DFT results

| crystal | space group | method | result |
|---|---|---|---|
| In2AgSr | Cmcm | r2SCAN | conventional cell volume 416.2 Å³; number of formula units Z 4; volume per atom 26.01 Å³ |
| Zn3Co6Si2Ge | Cmmm | r2SCAN | cell volume V 264.5 Å³; number of atoms in the cell 24; volume per atom 11.02 Å³ |
| Na4H4O3 | P1 | r²SCAN+rVV10 | unit cell volume (11 atoms) 113.6 Å³; volume per atom 10.33 Å³ |
| Na2GeS3 | Cmc2_1 | r2SCAN | conventional cell volume (Z = 4) 596.6 Å³; volume per atom 24.86 Å³ |
| Ir3Nb | R-3m | AM05 | unit cell volume (hexagonal axes, 12 atoms) 175.3 Å³; volume per atom 14.61 Å³ |
| PbPdBa2 | P2_1/m | PBEsol | unit cell volume 279.5 Å³; number of formula units Z 2; volume per atom 34.94 Å³ |
| YLaRb2O4 | P2/m | SevenNet-0 (machine-learned potential) | volume of the conventional unit cell (Z = 1) 150.7 Å³ |
| Zr3O3N2 | P-1 | r2SCAN | cell volume V (Z = 2) 229.0 Å³ |
| ZrHfN2 | P-6m2 | PET-OMat-S (machine-learned potential) | cell volume 47.76 Å³; number of formula units Z 1 |
| HfO2 | Pca21 | CHGNet 0.3.0 (machine-learned potential) | cell volume V (12 atoms) 135.7 Å³ |
| Sn2Ni | Fm-3m | TM | unit cell volume (12 atoms) 235.6 Å³ |
| Al6Cu5 | Immm | HSE12s | unit-cell volume (22 atoms) 308.6 Å³ |
| MoV7 | R-3m | r2SCAN | volume of the unit cell (hexagonal axes, 48 atoms) 654.7 Å³ |
| PdZn2PtLa4 | Pmm2 | r2SCAN | cell volume 212.3 Å³; number of formula units Z 1 |
| LaB2N3 | Cm | r2SCAN | conventional cell volume 433.8 Å³; number of formula units Z 6 |
| K2BeSe2 | Ibam | r2SCAN | unit cell volume 534.4 Å³; number of formula units Z 4 |